DFT results

formula; symmetry; system; method; remark; result
Sc-Rh-Al compound Sc5Rh4Al; No. 123; -; r2SCAN; -; "electrons per atom (filled shells, Sc 3d) 1.8; band centre from the Fermi level (filled shells, Sc 3d) -2.58 eV; electrons per atom (filled shells, Rh 4d) 8.4; band centre from the Fermi level (filled shells, Rh 4d) -2.97 eV; electrons per atom (filled shells, Al 3p) 2.5; band centre from the Fermi level (filled shells, Al 3p) -2.59 eV"
Na6PdP2; R-3m; -; r²SCAN shifted to the HSE06 gap; -; "refractive index at long wavelengths 2.79; electronic permittivity 7.77; refractive index at 589 nm 3.50; birefringence at long wavelengths 0.535; birefringence at 589 nm 1.387; onset of direct absorption at 1 per μm 1.27 eV"
SrGeRuO5; C2/c; -; r2SCAN; -; "elastic constant (C44) 18.1 GPa; elastic constant (C55) 86.5 GPa; elastic constant (C66) 29.4 GPa; elastic constant (C15) 42.0 GPa; elastic constant (C25) 9.7 GPa; elastic constant (C35) -42.8 GPa"
2H-AgAlO2; -; C dopant on an O site (C_O); r²SCAN with HSE06 band edges; -; emission width at 300 K (electron capture at charge +1) 0.33 eV
Al2BNP2; Cm; -; HSE06; -; energy of formation -0.6 eV/atom
WSeS; P-3m1; Se vacancy; r²SCAN+rVV10 with HSE06 band edges; -; "unpaired electrons (charge 0) 0.00; unpaired electrons (charge -1) 1"
Cs-K-Ga compound CsK2Ga9; No. 119; -; HSE06; -; "theoretical least direct gap 0.58 eV; theoretical band gap with spin-orbit coupling 0.37 eV"
Ca-La-Mg compound Ca2LaMg9; No. 166; -; r2SCAN; -; "elastic constant (C11) 63.5 GPa; elastic constant (C12) 23.0 GPa; elastic constant (C13) 18.2 GPa; elastic constant (C33) 71.7 GPa; elastic constant (C44) 24.5 GPa; elastic constant (C14) 4.1 GPa"
KNbO3/BaTiO3 interface grown on KTaO3(001); -; -; a dielectric-dependent hybrid with spin–orbit coupling; -; "hole barrier from the first layer into the second -0.056 eV; theoretical first layer's gap 2.902 eV; theoretical second layer's gap 3.197 eV"
Hf-Fe-Al compound HfFeAl5; No. 123; biaxial ε∥ = -2.4%, (110) plane; r2SCAN; -; strain normal to the (110) plane 1.823 %
Ca-Rh-In compound CaRhIn5; No. 123; -; r2SCAN; -; "absorption of a small sphere in water (400 to 700 nm) 15 μm²/μm³; absorption of a small sphere in water (700 to 1350 nm) 3.7 μm²/μm³"
R-3m KLuS2(0001) on R-3c Al2O3(0001); -; -; r²SCAN+rVV10; -; "work of separation 0.760 J/m²; shortest distance across 2.47 Å; interface dipole -2.65 eV"
half-Heusler NbIrGe; -; -; r2SCAN; signs depend on the cell's orientation; piezoelectric strain coefficient (d14) -1.3 pC/N
Ti-Nb-Mo compound Ti2Nb3Mo2; No. 12; -; r2SCAN; -; states at the Fermi level 1.13 per eV per atom
Fr2TlAs (francium thallium arsenide); No. 38; -; HSE06; -; "theoretical least direct gap 0.51 eV; theoretical band gap with spin-orbit coupling 0.38 eV; theoretical least direct gap with spin-orbit coupling 0.38 eV"
Zr2Mo2C3 (zirconium molybdenum carbide); No. 12; -; r2SCAN; -; states at the Fermi level 0.43 per eV per atom
Cu3MnV4O14 (copper manganese vanadium oxide); No. 1; -; r²SCAN+U; -; "elastic constant (C24) -16.3 GPa; elastic constant (C25) 1.7 GPa; elastic constant (C26) -22.5 GPa; elastic constant (C34) -27.1 GPa; elastic constant (C35) -24.0 GPa; elastic constant (C36) -19.1 GPa"
Hf-Fe-Al compound HfFeAl; No. 63; double counting: fixed, bands: pbesol, kelvin: 600; PBEsol+DMFT at 600 K with a fixed double counting, paramagnetic; -; "paramagnet's gap by DMFT 0.0 eV; mass enhancement by DMFT 1.77; electronic heat capacity coefficient γ by DMFT, per formula unit 16.9 mJ/(mol K²); paramagnet's largest lasting local moment along one axis by DMFT 1.00 μB; largest instantaneous local moment along one axis by DMFT 2.03 μB"
Ca-Pt-In compound Ca2Pt2In3; No. 12; -; r2SCAN; -; "elastic constant (C44) 54.7 GPa; elastic constant (C55) 34.5 GPa; elastic constant (C66) 30.1 GPa; elastic constant (C15) 2.7 GPa; elastic constant (C25) 1.8 GPa; elastic constant (C35) 20.9 GPa"
Li2TiF6 (lithium titanium fluoride); No. 162; -; HSE06; -; theoretical smallest direct gap 6.982 eV
MoO(PO4); No. 85; (001)-oriented surface, top layer O, then Mo and 4 O; r²SCAN+U+rVV10; -; surface energy 0.4 J/m2
Li2V2P6O18·14H2O; No. 1; -; r²SCAN+U; -; "shear modulus 17 GPa; Young's modulus 42 GPa"
Au3AsTe4; No. 121; -; PBEsol; -; lowest optical phonon at the zone centre (negative if imaginary) 27.41 cm⁻¹
Ce(IO3)3; No. 14; -; r2SCAN; -; "other spins edge below the valence band top 3.01 eV; other spins edge above the conduction band bottom 0.11 eV"
KTlCl2 (potassium thallium chloride); No. 225; -; PET-OMat-S (machine-learned potential); -; "longitudinal speed of sound in a polycrystal 2.649 km/s; transverse speed of sound in a polycrystal 1.341 km/s; elastic Debye temperature 145.5 K"
BaZnGeSe4; No. 40; -; r²SCAN+rVV10; -; "mean Bader charge (Ba) 1.50 e; mean Bader charge (Zn) 0.82 e; mean Bader charge (Ge) 1.04 e; mean Bader charge (Se) -0.84 e"
Zr-Co-Ag-Au compound Zr6Co4AgAu; No. 139; -; HSE12s; doubtful: the cells may be in different spin or electronic states, so their differences needn't come from the stated change; density of states within about 0.4 eV of the Fermi level 0.732 states/eV per atom
ScWO4 (scandium tungsten oxide); No. 65; -; GW (G0W0@r²SCAN); -; theoretical band gap 1.7 eV
NbVC; C2/m; (010) surface, 7.5 Å film; r²SCAN+D3(BJ)-ATM; -; work function 3.4 eV
Ba2ZrNbO6 (barium zirconium niobium oxide); No. 225; -; SevenNet-0 (machine-learned potential); -; lowest optical phonon at the zone centre (negative if imaginary) 88.09 cm⁻¹
Ge2SiO6; No. 15; F dopant on an O site (F_O), Wyckoff position 8f (0.1, 0.17, 0.16); r²SCAN with HSE06 band edges; -; "unpaired electrons (charge +1) 0.00; unpaired electrons (charge 0) 1; unpaired electrons (charge -1) 0.00"
Ba5Bi2OTe; P4/mmm; -; r²SCAN with spin–orbit coupling; The undoped crystal's own electrons and holes change the coefficient by 10 μV/K or more up to 10¹⁸ per cm³ at 600 K and up to 10¹⁹ at 900 K, and the second set's often at heavier doping and lower temperature too. Those values hang on the gap, and on giving electrons and holes the same relaxation time. r2SCAN usually makes a gap too narrow; "undoped Seebeck coefficient (a, 300 K) 131 μV/K; undoped Seebeck coefficient (a, 600 K) 86 μV/K; undoped Seebeck coefficient (a, 900 K) 58 μV/K; undoped Seebeck coefficient (c, 300 K) -340 μV/K; undoped Seebeck coefficient (c, 600 K) -281 μV/K"